With WC, we obtain for 2H-GeC an alloy formation energy referenced to the P63/mmc phases of germanium and carbon of 402.5 meV/atom.